DFT results

When AgGa2Al5 in I4/mmm, No. 139 is calculated with r2SCAN, the N_4d(EF) of Ag in states/(eV·Ag atom) is 0.067, the N_4s(EF) of Ga in states/(eV·Ga atom) is 0.11, the N_4p(EF) of Ga in states/(eV·Ga atom) is 0.18 and the N_3p(EF) of Al in states/(eV·Al atom) is 0.19.

We ran r2SCAN on Ca2LaNi3Pt6 in R-3m and found that its N_3d(EF) of Ca in states/(eV·Ca atom) is 0.15, its N_5d(EF) of La in states/(eV·La atom) is 0.38, its N_4f(EF) of La in states/(eV·La atom) is 0.060, its N_3d(EF) of Ni in states/(eV·Ni atom) is 0.74 and its N_5d(EF) of Pt in states/(eV·Pt atom) is 0.43.

We ran r2SCAN on Sc4NiCu2Zn in R-3m, No. 166 and found that its N_3d(EF) of Sc in states/(eV·Sc atom) is 0.67, its N_3d(EF) of Ni in states/(eV·Ni atom) is 0.36, its N_3d(EF) of Cu in states/(eV·Cu atom) is 0.096 and its N_3d(EF) of Zn in states/(eV·Zn atom) is 0.013.

When Sc3Ru in Cmcm is calculated with r2SCAN, the N_3d(EF) of Sc in states/(eV·Sc atom) is 0.82 and the N_4d(EF) of Ru in states/(eV·Ru atom) is 0.30.

We ran r2SCAN+rVV10 on Cs2Au3Sb4 in Fmmm, No. 69 and found that its N_5d(EF) of Au in states/(eV·Au atom) is 0.039, its N_5s(EF) of Sb in states/(eV·Sb atom) is 0.016 and its N_5p(EF) of Sb in states/(eV·Sb atom) is 0.48.

When SrCuIrO5 in C2/c, No. 15 is calculated with r2SCAN+U, the N_4d(EF) of Sr in states/(eV·Sr atom) is 0.007, the N_3d(EF) of Cu in states/(eV·Cu atom) is 0.012, the N_5d(EF) of Ir in states/(eV·Ir atom) is 0.13 and the N_2p(EF) of O in states/(eV·O atom) is 0.036.

When ScHfIn in I4mm, No. 107 is calculated with r2SCAN, the N_3d(EF) of Sc in states/(eV·Sc atom) is 0.65, the N_5d(EF) of Hf in states/(eV·Hf atom) is 0.70, the N_5s(EF) of In in states/(eV·In atom) is 0.015 and the N_5p(EF) of In in states/(eV·In atom) is 0.41.

We ran r2SCAN+rVV10 on Ca7Sb3N2 in I4/mmm, No. 139 and found that its N_3d(EF) of Ca in states/(eV·Ca atom) is 0.095, its N_5s(EF) of Sb in states/(eV·Sb atom) is 0.003, its N_5p(EF) of Sb in states/(eV·Sb atom) is 0.55 and its N_2p(EF) of N in states/(eV·N atom) is 0.44.

We ran r2SCAN on Sc3WRu4 in R-3m and found that its N_3d(EF) of Sc in states/(eV·Sc atom) is 0.14, its N_5d(EF) of W in states/(eV·W atom) is 0.34 and its N_4d(EF) of Ru in states/(eV·Ru atom) is 0.19.

We ran r2SCAN on Rh3Ga in Imm2 and found that its N_4d(EF) of Rh in states/(eV·Rh atom) is 1.15, its N_4s(EF) of Ga in states/(eV·Ga atom) is 0.12 and its N_4p(EF) of Ga in states/(eV·Ga atom) is 0.17.

We ran r2SCAN+rVV10 on Y8Bi3AsTe4 in R-3m, No. 166 and found that its N_5p(EF) of Te in states/(eV·Te atom) is 0.079.

When La5Al2Sn5 in C2/m is calculated with r2SCAN, the N_5d(EF) of La in states/(eV·La atom) is 0.65, the N_4f(EF) of La in states/(eV·La atom) is 0.064, the N_3p(EF) of Al in states/(eV·Al atom) is 0.18, the N_5s(EF) of Sn in states/(eV·Sn atom) is 0.032 and the N_5p(EF) of Sn in states/(eV·Sn atom) is 0.19.

We ran r2SCAN on V2Mn3Ge2 in R3m, No. 160 and found that its N_3d(EF) of V in states/(eV·V atom) is 0.58, its N_3d(EF) of Mn in states/(eV·Mn atom) is 0.66, its N_4s(EF) of Ge in states/(eV·Ge atom) is 0.023 and its N_4p(EF) of Ge in states/(eV·Ge atom) is 0.27.

When Ca3Ag7Ga4 in C2/m, No. 12 is calculated with r2SCAN, the N_3d(EF) of Ca in states/(eV·Ca atom) is 0.38, the N_4d(EF) of Ag in states/(eV·Ag atom) is 0.059, the N_4s(EF) of Ga in states/(eV·Ga atom) is 0.048 and the N_4p(EF) of Ga in states/(eV·Ga atom) is 0.70.

When Y8Ge5Bi in I-4, No. 82 is calculated with r2SCAN, the N_4d(EF) of Y in states/(eV·Y atom) is 0.78, the N_4s(EF) of Ge in states/(eV·Ge atom) is 0.006, the N_4p(EF) of Ge in states/(eV·Ge atom) is 0.066, the N_6s(EF) of Bi in states/(eV·Bi atom) is 0.005 and the N_6p(EF) of Bi in states/(eV·Bi atom) is 0.060.

We ran r2SCAN on HfZr2Rh5 in Pbam and found that its N_5d(EF) of Hf in states/(eV·Hf atom) is 0.24, its N_4d(EF) of Zr in states/(eV·Zr atom) is 0.34 and its N_4d(EF) of Rh in states/(eV·Rh atom) is 0.32.

We ran r2SCAN on Sr2PdCuGa4 in Amm2, No. 38 and found that its N_4d(EF) of Sr in states/(eV·Sr atom) is 0.40, its N_4d(EF) of Pd in states/(eV·Pd atom) is 0.20, its N_3d(EF) of Cu in states/(eV·Cu atom) is 0.10, its N_4s(EF) of Ga in states/(eV·Ga atom) is 0.059 and its N_4p(EF) of Ga in states/(eV·Ga atom) is 0.43.

We ran r2SCAN+rVV10 on CaHf8S16 in P-3m1, No. 164 and found that its N_3d(EF) of Ca in states/(eV·Ca atom) is 0.12, its N_5d(EF) of Hf in states/(eV·Hf atom) is 0.76 and its N_3p(EF) of S in states/(eV·S atom) is 0.10.

When HfNiC in P-62m is calculated with r2SCAN, the N_5d(EF) of Hf in states/(eV·Hf atom) is 0.13, the N_3d(EF) of Ni in states/(eV·Ni atom) is 0.15 and the N_2p(EF) of C in states/(eV·C atom) is 0.069.

We ran r2SCAN on CoNi2AuN in P4/mmm, No. 123 and found that its N_3d(EF) of Co in states/(eV·Co atom) is 0.57, its N_3d(EF) of Ni in states/(eV·Ni atom) is 0.72, its N_5d(EF) of Au in states/(eV·Au atom) is 0.059 and its N_2p(EF) of N in states/(eV·N atom) is 0.20.

When Ta2NbAlB8 in P6/mmm, No. 191 is calculated with r2SCAN, the N_5d(EF) of Ta in states/(eV·Ta atom) is 0.60, the N_4d(EF) of Nb in states/(eV·Nb atom) is 0.79, the N_3p(EF) of Al in states/(eV·Al atom) is 0.033 and the N_2p(EF) of B in states/(eV·B atom) is 0.090.

When MnGe2 in C2/m, No. 12 is calculated with r2SCAN, the N_3d(EF) of Mn in states/(eV·Mn atom) is 0.76, the N_4s(EF) of Ge in states/(eV·Ge atom) is 0.040 and the N_4p(EF) of Ge in states/(eV·Ge atom) is 0.32.

We ran r2SCAN on Sc2NiPt2Cu in Ibam, No. 72 and found that its N_3d(EF) of Sc in states/(eV·Sc atom) is 0.42, its N_3d(EF) of Ni in states/(eV·Ni atom) is 0.56, its N_5d(EF) of Pt in states/(eV·Pt atom) is 0.10 and its N_3d(EF) of Cu in states/(eV·Cu atom) is 0.049.

When CaAlGe2 in P-3m1, No. 164 is calculated with r2SCAN, the N_3d(EF) of Ca in states/(eV·Ca atom) is 0.082, the N_3p(EF) of Al in states/(eV·Al atom) is 0.027, the N_4s(EF) of Ge in states/(eV·Ge atom) is 0.016 and the N_4p(EF) of Ge in states/(eV·Ge atom) is 0.049.